Computed values

compound, space group, theory, remark, result
Li8In intermetallic, No. 139, AM05, -, unit cell volume 345.9 Å³; number of atoms in the cell 18
Pd3Ag2Sb, Cmmm, PET-OMat-S (machine-learned potential), -, unit cell volume 205.6 Å³; number of formula units Z 2
Ag8SbP2, No. 12, r²SCAN, -, unit cell volume 416.1 Å³; number of formula units Z 2; volume per atom 18.91 Å³
CaFeCoP2, I-4m2, r²SCAN, -, unit cell volume (10 atoms) 148.2 Å³; volume per atom 14.82 Å³
NaGe2N3, No. 36, r²SCAN, -, unit cell volume (Z = 4) 292.3 Å³
CdGeCl4, C2/m, r2SCAN+rVV10, -, unit cell volume 299.9 Å³; number of formula units Z 2
CuTiS2 (copper titanium sulfide), No. 6, r2SCAN+rVV10, -, unit cell volume (Z = 2) 132.5 Å³
CoSb3P6O24, No. 1, r2SCAN+U, -, unit cell volume (34 atoms) 441.7 Å³
LaNa2SbS4, No. 10, DFT-LDA, -, unit cell volume (8 atoms) 184.0 Å³
Mg2SnO3 (magnesium tin oxide), No. 10, r²SCAN, -, unit cell volume 146.0 Å³; number of formula units Z 2
Mg3HfTi2N6, C2/m, GGA-PBEsol, -, unit cell volume 243.5 Å³; number of formula units Z 2; volume per atom 10.15 Å³
benitoite-type TiBaGe3O9, -, r²SCAN, -, unit cell volume 411.6 Å³; number of atoms in the cell 28
CaYCu2Ge2 (calcium yttrium copper germanide), No. 164, r²SCAN, -, unit cell volume 119.2 Å³; number of formula units Z 1
Li2MgCl4 (lithium magnesium chloride), No. 65, r²SCAN, -, unit cell volume 273.3 Å³; number of atoms in the cell 14
LaTaTe4 (lanthanum tantalum telluride), No. 36, MACE-MPA-0 (machine-learned potential), -, unit cell volume 776.1 Å³; number of formula units Z 4
LiHfPdAl intermetallic, No. 216, PET-MAD-S 1.6+D3(BJ) (machine-learned potential), -, unit cell volume 245.9 Å³; number of formula units Z 4
Co7Cu2Ag intermetallic, No. 38, PET-OMat-S (machine-learned potential), -, unit cell volume (Z = 2) 235.9 Å³
B2 GaRu, No. 221, SCAN, -, unit cell volume 26.53 Å³; number of formula units Z 1
CaAl2As2 (calcium aluminum arsenide), No. 166, r²SCAN, -, unit cell volume (hexagonal axes) 349.4 Å³; number of atoms in the cell 15
ZnPtF6, R-3m, GGA-PBEsol, doubtful, unit cell volume (hexagonal axes) 422.8 Å³; number of formula units Z 3
GdNO5H2, No. 4, GGA-PBEsol, -, unit cell volume (18 atoms) 178.0 Å³; volume per atom 9.890 Å³
In3Ag, I4/mmm, GGA-PBE, -, unit cell volume (Z = 2) 195.9 Å³; volume per atom 24.49 Å³
Sc4SnB2Se, P-6m2, r²SCAN, -, unit cell volume (8 atoms) 149.8 Å³
AlInSe4, C2/m, rVV10, -, unit cell volume (24 atoms) 607.2 Å³
rock-salt SnSe, -, DFT-LDA, -, unit cell volume (Z = 4) 204.7 Å³
ZrW2C2 (zirconium tungsten carbide), No. 71, r²SCAN, -, unit cell volume (10 atoms) 134.1 Å³; volume per atom 13.41 Å³
MnCoGe (manganese cobalt germanide), No. 189, r²SCAN, -, unit cell volume 113.9 Å³; number of formula units Z 3; volume per atom 12.66 Å³
Sn3TiS6Se2, No. 166, PET-MAD-S 1.6 (machine-learned potential), -, "unit cell volume (hexagonal axes, Z = 3) 854.9 Å³"
NaTl2InF6, P-3m1, PBE0, -, unit cell volume (Z = 1) 239.9 Å³; volume per atom 23.99 Å³
Na3ClI2, P-3m1, PBE+D3, -, unit cell volume (Z = 1) 176.0 Å³
AuPdSn2 intermetallic, No. 164, r2SCAN+SOC, -, unit cell volume (4 atoms) 84.80 Å³; volume per atom 21.20 Å³
α-W2ZrO8, -, r²SCAN, -, unit cell volume (Z = 4) 781.0 Å³; volume per atom 17.75 Å³